Ga0.6875In0.3125As–In0.3125Al0.6875As0.125P0.875 heterointerface, pseudomorphic on In0.25Ga0.75As(001) by HSE06+SOC → barrier height for electrons going from Ga0.6875In0.3125As to In0.3125Al0.6875As0.125P0.875 0.405 eV, barrier height for holes going from Ga0.6875In0.3125As to In0.3125Al0.6875As0.125P0.875 0.648 eV, theoretical bandgap of Ga0.6875In0.3125As 0.809 eV, theoretical bandgap of In0.3125Al0.6875As0.125P0.875 1.86 eV
orthorhombic Sr2HgS3 (Fdd2, #43) by r²SCAN → mean atomic volume 26.0 Å³ per atom
rhombohedral calcium stannate (R-3, #148) by HSE → electron effective mass m* 0.38 m_0
Fe5Ni7 (Cmmm) by HSE → mean atomic volume 11.7 Å³ per atom
monoclinic Tl3Bi2PuS6 (C2/m, #12) by r²SCAN+rVV10 → E_form -0.84 eV atom⁻¹
indium phosphide, ruthenium hopping between interstitial positions, q=+1, unpaired electrons: 3 by r²SCAN (remark: The search reached its limit of time before it had tried every likely hop, so a lower path is likelier than usual) → migration barrier for 3D percolation 0.57 eV
ScInGaN3 (P3m1) by PET-MAD-S 1.6 (machine-learned potential) → minimum optical phonon frequency ω_min at the Γ point (imaginary modes negative) 104.8 cm-1, directionally averaged lattice thermal conductivity κL at 300 K 5.510 W/m·K, lattice thermal conductivity perpendicular to the c axis at 300 K 5.589 W/m·K, c-axis κ_lat at 300 K 5.354 W/m·K, mean κ_lat of the monoisotopic crystal at T = 300 K 5.520 W/m·K
CaLa14Sc (P4/mmm) by r²SCAN → average Ca Bader charge 1.00 e, average La Bader charge -0.05 e, average Sc Bader charge -0.34 e
orthorhombic tungsten(VI) oxide (Pbcm, #57) by r²SCAN → average electronic dielectric constant 5.15; vs expt.: WO3 (P21/c): electronic permittivity = 5 (300 K)
monoclinic AgGeF3 (P21/c, #14) by r²SCAN+rVV10 → mean atomic volume 15.6 Å³ per atom
a-Y0.6Ti0.4O1.7 on single-layer MoS2 by r²SCAN with hybrid band edges (remark: a learned potential made the glass; this method failed its lab check) → barrier height for electrons going from MoS2 to Y0.6Ti0.4O1.7 2.565 eV, barrier height for holes going from MoS2 to Y0.6Ti0.4O1.7 0.818 eV
tetragonal In2AsN (P4/mmm, #123), at a pressure of 4 GPa by r²SCAN (remark: without LO-TO splitting) → highest phonon wavenumber at q = 0 (without LO–TO splitting) 279 cm-1